Computed values

According to Boltzmann transport at a constant relaxation time (r2SCAN's bands fitted to HSE06's, with spin-orbit coupling), chalcopyrite BCuS2 (temperature: 900, bands: hse06, doping: 20) has an n-type Seebeck coefficient S (CRTA, n = 10²⁰ cm⁻³, T = 900 K) of -170 μV/K, an electron m*_cond at n = 10²⁰ cm⁻³ and 900 K of 0.46 mₑ, a N_v*K* for electrons (n = 10²⁰ cm⁻³, T = 900 K) of 1.2, a maximum n-type power factor at 900 K (τ = 10 fs) of 47.8 μW/(cm K²), a maximum n-type power factor along the best axis at 900 K (τ = 10 fs) of 59.5 μW/(cm K²) and an n-type power factor anisotropy at 900 K (best-axis peak over worst-axis value at the same doping) of 1.4.